{"compound": "Sc2FeRuRh4B2", "space_group": "P4/mbm", "method": "r2SCAN meta-GGA", "shear modulus μ [GPa]": 113, "elastic modulus (E) [GPa]": 289, "Poisson's ratio": 0.28, "ρ_calc [g cm⁻³]": 8.66, "bulk modulus [GPa]": 217, "universal anisotropic index": 0.03}
{"compound": "BiO2(001) (C2/c) on a CaO2(001) (I4/mmm) substrate, coincidence cell 2", "method": "r²SCAN+rVV10", "work of separation [J m-2]": 0.671, "minimum distance across the interface d_min [angstrom]": 2.23, "interface dipole (ID) [eV]": 0.730}
{"compound": "rhombohedral barium zirconate", "space_group": "R-3c", "method": "r2SCAN meta-GGA", "stiffness coefficient c11 [GPa]": 279, "stiffness coefficient c12 [GPa]": 96.1, "stiffness coefficient c13 [GPa]": 93.7, "stiffness coefficient c33 [GPa]": 272, "stiffness coefficient c44 [GPa]": 99.0, "stiffness coefficient c14 [GPa]": -4.4}
{"compound": "NaCl-type silver fluoride", "method": "r2SCAN meta-GGA", "per-atom electron population of the occupied Ag(4d) states": 9.9, "silver 4d band centre (filled states only, Fermi level at zero) [eV]": -1.31, "per-atom electron population of the occupied F(2p) states": 5.7, "fluorine 2p band centre (filled states only, Fermi level at zero) [eV]": -4.15}
{"compound": "rhombohedral Ta4W3", "space_group": "R-3m", "system": "Zr_Ta (next to 4 Ta and 4 W), 1 out of 16", "method": "DFT (PBEsol)", "density of states N(E) averaged over approximately EF ± 0.4 eV [states/eV per atom]": 0.870}
{"compound": "orthorhombic Mg6Au5", "space_group": "Immm", "method": "r2SCAN meta-GGA", "free-carrier plasma frequency [eV]": 6.21, "root mean square (RMS) electron velocity on the Fermi surface [×10⁵ m/s]": 9.74, "ρ0 × λ [×10⁻¹⁶ Ω m²]": 12.9, "lowest free-carrier plasma energy [eV]": 5.80, "largest principal plasma frequency [eV]": 6.46, "electrical resistivity times electron mean free path (ρ·λ) for transport along the best axis [×10⁻¹⁶ Ω m²]": 12.0}
{"compound": "KHoBeF6", "space_group": "P21/m", "method": "r2SCAN meta-GGA", "average on-site IFC (K) [N/m]": 34, "average on-site IFC (Ho) [N/m]": 298, "average on-site IFC (Be) [N/m]": 305, "average on-site IFC (F) [N/m]": 133}
{"compound": "hexagonal Eu2Mg17", "space_group": "P63/mmc", "system": "151Eu Mössbauer spectrum", "method": "r2SCAN meta-GGA", "average isomer shift relative to EuF3 [mm/s]": -10.3}
{"compound": "orthorhombic LaSc2NiRh2Sn3", "space_group": "Amm2", "method": "r2SCAN meta-GGA", "⟨q_Bader⟩(La) [e]": 1.31, "⟨q_Bader⟩(Sc) [e]": 1.58, "⟨q_Bader⟩(Ni) [e]": -0.76, "⟨q_Bader⟩(Rh) [e]": -1.43, "⟨q_Bader⟩(Sn) [e]": -0.29}
{"compound": "interface between largely disordered La3Lu and a-ZrO2", "method": "r²SCAN with HSE06 band edges", "remark": "a learned potential made the glass; doubtful", "p-type SBH [eV]": 4.338}
{"compound": "V2O3F", "space_group": "Cmcm", "method": "r²SCAN+U", "phonon cut-off frequency ν_max [cm-1]": 872, "frequency of the uppermost LO branch as q → 0 [cm-1]": 872, "mean phonon frequency [cm-1]": 387, "θD (from mean phonon frequency) [K]": 743, "maximum phonon gap [cm-1]": 0, "zero-point energy [meV/atom]": 72.0}
{"compound": "monoclinic Y2Ir2Si2C", "space_group": "C2/m", "method": "r2SCAN meta-GGA", "mean Bader atomic volume of yttrium [Å³]": 14.7, "mean Bader atomic volume of iridium [Å³]": 21.9, "mean Bader atomic volume of silicon [Å³]": 16.0, "mean Bader atomic volume of carbon [Å³]": 11.7}